* Ca6SnO8 (Fm-3m), XPS Ca 2p3/2 signal: HSE binding energy relative to the valence band maximum 342.33 eV